Calculated properties

At the r²SCAN level, a (100) slab of Sc3Te4 (I-43m) shows a r2SCAN molecular adsorption energy of CO2 of -1.27 eV.